Simulation summary

[rigid-ion Morse (force field)] SnO₂ (space group Fddd, no. 70): unit cell volume = 317.4 Å³, number of formula units Z = 8, volume per atom = 13.23 Å³
[r²SCAN+rVV10] inverse perovskite InLu₃N: unit cell volume (5 atoms) = 99.75 Å³, volume per atom = 19.95 Å³
[MACE-MPA-0 (machine-learned potential)] HgAg₂SiSe₂Te₂ (space group Pm, no. 6): unit cell volume = 475.5 Å³, number of atoms in the cell = 16
[r2SCAN] OsBaGeO₆ (space group P312, no. 149): unit cell volume = 130.4 Å³, number of atoms in the cell = 9
[r²SCAN+D3(BJ)-ATM] AlLaO₃ (space group Imma, no. 74): unit cell volume = 216.6 Å³, number of formula units Z = 4
[PET-OMat-S (machine-learned potential)] 211 MAX phase AlNb₂C: unit cell volume = 118.6 Å³, number of formula units Z = 2, volume per atom = 14.82 Å³
[r2SCAN] GeSb2Te (space group R-3m): unit cell volume (hexagonal axes, 24 atoms) = 754.1 Å³
[PBEsol] Si₂As₃PO₁₄ (space group P1, no. 1): unit cell volume = 208.4 Å³, number of formula units Z = 1, volume per atom = 10.42 Å³